First-principles data

Compound & Space group & System & Functional & Result & measured \\
\hline
cubic Li$_2$S & - & at p = 20 GPa & PET-OMAD-S (machine-learned potential) & frequency of the lowest Γ-point optical mode (negative values denote imaginary frequencies) 531.8 cm-1; directionally averaged linear coefficient of thermal expansion (CTE) at room temperature 4.056 ppm/K; mode-averaged Grüneisen parameter at room temperature 0.578; constant-pressure heat capacity (Cp) at room temperature 52.44 J/(mol K); entropy at 298.15 K 40.68 J/(mol K) & Li2S (Fm-3m) at ambient pressure: standard entropy = 61 J/(mol K) (298 K) \\
KAg2As & P4/nmm & - & a learned potential, harmonic, at constant volume, on a structure that the potential relaxed and DFT didn't & harmonic vibrational heat capacity at T = 298 K using a machine-learning force field (MLFF) 96.8 J/(mol K) & - \\